PuFeSrO6 (space group P-31c, trigonal) by r²SCAN+U -> unit-cell volume 264.1 Å³, number of atoms in the cell 18
AuSr2C (space group Cmcm, orthorhombic) by PET-MAD-S 1.6 (machine-learned potential) (remark: doubtful: it relaxed to a cell whose proportions differ from the given one's by over 8%) -> unit-cell volume 400.1 Å³, number of formula units Z 4
Pt2GeSi (space group Pmn2_1, orthorhombic) by DFT (PBE) -> unit-cell volume 128.9 Å³, number of formula units Z 2
YMgFeCo3 (space group R3m) by r2SCAN meta-GGA -> unit-cell volume (hexagonal axes) 264.1 Å³, number of formula units Z 3, volume per atom 14.67 Å³
WTa7 (space group R-3m, rhombohedral) by MS-B86bl -> unit-cell volume (hexagonal axes) 419.0 Å³, number of atoms in the cell 24
Cu3Na2O6 (space group C2/m, monoclinic) by r2SCAN meta-GGA -> unit-cell volume (Z = 2) 258.1 Å³, volume per atom 11.73 Å³
Co3Mn5B8 (space group Cm, monoclinic) by DFT (PBEsol) -> unit-cell volume 252.1 Å³, number of atoms in the cell 32, volume per atom 7.879 Å³
LiO2Cl (space group C2/c, monoclinic) by DFT (PBEsol) -> unit-cell volume 191.5 Å³, number of atoms in the cell 16
Al2Ga3AsSb4 (space group Imm2, orthorhombic) by PET-OMAD-S (machine-learned potential) -> unit-cell volume (20 atoms) 550.1 Å³
zirconium monochloride (ZrCl) (space group R-3m, rhombohedral) by r²SCAN+rVV10 -> unit-cell volume (hexagonal axes, 12 atoms) 271.0 Å³
GaMn3Ge4 (space group P-4n2, tetragonal) by r2SCAN meta-GGA -> unit-cell volume (Z = 4) 491.2 Å³
Ga2NiSm (space group Cmmm, orthorhombic) by r2SCAN meta-GGA -> unit-cell volume 294.7 Å³, number of atoms in the cell 16
matlockite-type neodymium oxychloride by r²SCAN0 -> unit-cell volume 110.8 Å³, number of atoms in the cell 6
In8RhCa2 (space group P4/mmm, tetragonal) by r2SCAN meta-GGA -> unit-cell volume 265.1 Å³, number of atoms in the cell 11
RhCo6Ni (space group Pm) by DFT (PBEsol) -> unit-cell volume (8 atoms) 87.16 Å³, volume per atom 10.90 Å³
Sb2Se2Te (space group R-3m, rhombohedral) by rVV10 -> unit-cell volume (hexagonal axes, Z = 3) 450.4 Å³
C14H2F10N2O2 (space group P2_1/c, monoclinic) by r²SCAN+rVV10 -> unit-cell volume 657.0 Å³, number of atoms in the cell 60, volume per atom 10.95 Å³
SnSi5Ge6 (space group Pmm2, orthorhombic) by GFN1-xTB (tight binding) -> unit-cell volume (12 atoms) 285.4 Å³
Ag3Cs3P2 (space group R-3m, rhombohedral) by PET-OMat-S (machine-learned potential) -> unit-cell volume (hexagonal axes, 24 atoms) 803.9 Å³, volume per atom 33.50 Å³
Cd3Zn3Se5Te (space group C2/m, monoclinic) by PET-MAD-S 1.6 (machine-learned potential) -> unit-cell volume (24 atoms) 538.7 Å³
B3 aluminum phosphide by r2SCAN meta-GGA -> unit-cell volume 164.5 Å³, number of formula units Z 4
Al6Ni2O11 (space group P-3, trigonal) by r²SCAN+U -> unit-cell volume 495.3 Å³, number of formula units Z 3
3R-CuYO2 by r2SCAN meta-GGA -> unit-cell volume (hexagonal axes, 12 atoms) 183.7 Å³
Ti2CGe MAX phase by DFT (PBEsol) -> unit-cell volume 104.0 Å³, number of atoms in the cell 8